Calculated properties

Ba2CoLa2O12W2 in R-3m was studied in r2SCAN+U, where its volume of the conventional unit cell (hexagonal axes) equals 764.4 Å³ and its number of atoms in the cell equals 57.